Simulation summary

When PdAuAl2 (C2/m) is calculated with WC (remark: doubtful: it includes the strain energy of another functional's geometry), the energy relative to the P-3m1 structure is -88.60 meV/atom.